amorphous Si$_{0.55}$Y$_{0.36}$Ca$_{0.09}$O$_{0.643}$N$_{0.725}$
functional: r2SCAN+rVV10
remark: a learned potential made the glass
optical relative permittivity ε$_{opt}$: 3.94
static relative permittivity: 13.0

amorphous B$_{20}$C$_{27}$N$_{18}$H$_{35}$ (at.%, ρ = 2.820 g/cm³)
functional: r2SCAN+rVV10
remark: a learned potential made the glass; the glass is under strong stress
optical relative permittivity ε$_{opt}$: 5.92
static relative permittivity: 8.47

amorphous B44Ge36Si20 oxide
functional: r2SCAN+rVV10
remark: a learned potential made the glass
optical relative permittivity ε$_{opt}$: 2.30
static relative permittivity: 4.25

amorphous Ge$_{40}$Sb$_{26}$Te$_{14}$Se$_{20}$
functional: r2SCAN+rVV10
remark: a learned potential made the glass
optical relative permittivity ε$_{opt}$: 18.6
static relative permittivity: 28.7

amorphous 93HfO$_{2}$·7SiO$_{2}$
functional: r2SCAN+rVV10
remark: a learned potential made the glass
optical relative permittivity ε$_{opt}$: 4.22
static relative permittivity: 18.6

amorphous Ge33Te39Se28
functional: r2SCAN+rVV10
remark: a learned potential made the glass
optical relative permittivity ε$_{opt}$: 11.7
static relative permittivity: 19.5

amorphous Zn40Sn31Al19Ga10 oxide
functional: r2SCAN+rVV10
remark: a learned potential made the glass
optical relative permittivity ε$_{opt}$: 3.83
static relative permittivity: 13.1

amorphous Hf77Al23 oxide
functional: r2SCAN+rVV10
remark: a learned potential made the glass
optical relative permittivity ε$_{opt}$: 4.11
static relative permittivity: 16.8